Computed values

We ran r2SCAN + spin-orbit coupling on electrons in Zn2SiS4 (I-42m) and found that its maximum power factor divided by relaxation time at room temperature with a Seebeck coefficient magnitude of at least 100 μV/K is 2.8 ×10¹⁰ W/(m K² s) and its maximum power factor divided by relaxation time at 600 K with a Seebeck coefficient magnitude of at least 100 μV/K is 35 ×10¹⁰ W/(m K² s). When melt-quenched amorphous Si33C55N12 (mass density 2.682 g cm⁻³) is calculated with r2SCAN+rVV10 (remark: a learned potential made the glass), the amorphous limit of thermal conductivity (Cahill–Pohl) at room temperature is 1.6 W/(m·K), the Cahill-Pohl minimum thermal conductivity at high temperature is 2.6 W/(m·K), the longitudinal sound speed cL is 10.4 km/s and the shear sound velocity is 6.15 km/s. We ran HSE06 hybrid DFT on the (001) surface of CuIn2AsTe2 (I-4m2) (ending in half a plane of Cu over Te, from the bulk band edges) and found that its VBM depth below vacuum is 5.06 eV. When MgZn (Cmmm, no. 65) is calculated with r2SCAN meta-GGA, the volume-normalized absorption cross section of a small nanosphere in water (400–700 nm) is 6.7 μm²/μm³ and the volume-normalized absorption cross section of a small nanosphere in water (700–1350 nm) is 1.4 μm²/μm³. We ran r2SCAN+U+rVV10 on FeSi2O6 (C2/c, no. 15) and found that its stiffness coefficient c46 is -1.2 GPa. We ran AM05 on CoNi2Al (P4/mmm, no. 123) (using the CoNi2Ga cell parameters) and found that its mean density of states in a window of roughly ±0.2 eV centred on EF is 1.131 states/eV per atom, its average electron speed at the Fermi level is 2.067 10⁵ m/s, its near-EF spin polarization is -57.34 % and its largest single-site spin moment (m_max) is 1.027 Bohr magnetons. When TmAu (Cmcm, no. 63) is calculated with r2SCAN meta-GGA, the spectral width of the indefinite-permittivity range is 0.00 eV and the mean ε2 over 800–2500 nm (interband only, no Drude term) is 42. When Sb diffusing interstitially in hexagonal La2O3 (P-3m1, no. 164) (singly negative) is calculated with HSE06 hybrid DFT, the migration barrier within the (0 0 1) plane is 0.16 eV. Experiment gives Ce2O3 (P-3m1) a band gap of 2.4 eV. We ran HSE06 hybrid DFT on A-type Ce2O3 (r2SCAN+U relaxed structure) and found that its calculated bandgap energy is 2.88 eV. We ran DFT (PBEsol) on Ti5WCo4 (P4/mmm, no. 123) (under an applied pressure of 5 GPa) and found that its mean atomic volume is 12.9 Å^3/atom. When Y2ScAlO (P4/mmm, no. 123) is calculated with r2SCAN meta-GGA, the density of states at the Fermi energy is 0.71 per eV per atom. When Te at the Se position (Te_Se) in zinc-blende ZnSe (sublattice concentration 1/16) is calculated with MACE-MPA-0+D3(BJ) (machine-learned potential), the energy of substitution is 0.79 eV. We ran DD-RSH-CAM on W at the Al position (W_Al) in alpha-Al2O3 (R-3c, no. 167) and found that its ε(3+/2+) − Ev is 3.13 eV, its Ec − ε(3+/2+) is 6.93 eV, its ε(2+/+) − Ev is 3.98 eV, its Ec − ε(2+/+) is 6.07 eV, its ε(+/0) − Ev is 5.21 eV and its Ec − ε(+/0) is 4.84 eV. When P-3m1 TiSe2(0001) on Pmc21 AlGaN2(010) [wurtzite (10-10)] is calculated with r2SCAN+rVV10, the shortest film–substrate distance is 2.62 angstrom and the interface dipole potential is 0.0712 eV. We ran HSE06 hybrid DFT on the (100) surface of ZrRuAl (Cmcm) (4.1 Å film) and found that its mean density of states in a window of roughly ±0.2 eV centred on EF is 0.517 states/eV per atom. When alpha-KHoW2O8 is calculated with r2SCAN meta-GGA, the ωLO,max is 946 cm^-1.